First-principles data

formula  symmetry  case  functional  no-phonon line energy for hole trapping by the defect in charge state +1 [eV]
Sr$_2$ZnN$_2$  #139  Zn vacancy defect ($\mathrm{Vac_{Zn}}$)  r2SCAN with HSE06 band edges  0.91